First-principles data

With DFT (r2SCAN), we obtain for Ta3Mo13 in Amm2, #38 a K0 of 261 GPa. Calculations on Fe4GaSb3 in P63/mmc, #194 with DFT (r2SCAN) yield a volume per atom of 17.8 Å³ per atom. With r2SCAN+U, we obtain for BaLa2Mn2O7 in I4/mmm, #139 (remark: metallic, and in good metals electrons carry most of the heat) a B/G ratio of 2.03, a longitudinal sound velocity vL of 6.23 km s⁻¹, a shear wave velocity of 3.40 km s⁻¹, a mean acoustic wave velocity of 3.79 km s⁻¹, a Debye characteristic temperature of 475 K and a κ_min of 1.3 W m-1 K-1. With r2SCAN+rVV10 with HSE06 band edges, we obtain for a vacancy on the nitrogen sublattice in CuC2N3 (copper(I) dicyanamide) in Cmcm, #63 (site 4c at 0 0.28 0.25) a trap level Et − Ev (1+/0) of 1.78 eV, a trap depth Ec − Et (1+/0) of 1.62 eV, a trap level Et − Ev (0/1-) of 2.48 eV and a trap depth Ec − Et (0/1-) of 0.93 eV. With DFT (r2SCAN), we obtain for the Ag 3d XPS peak of Ag4HgGe2S7 in Cc, #9 (reference: silver, in space group 225) a VBM-referenced binding energy (BE) of 367.27 eV, a core-level shift of -1.03 eV, an initial-state contribution to the core-level shift of -1.93 eV and a core-hole screening contribution to the binding energy shift of 0.90 eV. With r2SCAN+rVV10, we obtain for CsAg2ReBr8 in P-1, #2 a total magnetic moment per atom of 0.23 μB/atom. Calculations on Hg3HfSe2Cl6 in P-3m1, #164 with r2SCAN+rVV10 yield an EFG asymmetry parameter η at the Hf site of 0.00, an EFG tensor eigenvalue Vzz for Se of -11.0 ×10²¹ V/m² and an EFG asymmetry parameter η at the Se site of 0.00. With DFT (r2SCAN), we obtain for La5B2N6 in C2/m, #12 a partial DOS of La 5d states at EF per eV and La atom of 0.13, a partial DOS of La 4f states at EF per eV and La atom of 0.023, a partial DOS of B 2p states at EF per eV and B atom of 0.076 and a partial DOS of N 2p states at EF per eV and N atom of 0.038.